Task: estimate the GGA-PBEsol result for triclinic Cu3 Nb2 O8 (space group P-1) (remark: not the ground state).
Answer: cell volume 148.5 Å³ and number of atoms in the cell 13

Q: What does PET-OMat-S (machine-learned potential) give for tetragonal C1 Ge5 Si2 (space group P-42m)?
A: The cell volume is 157.0 Å³ and the number of atoms in the cell is 8.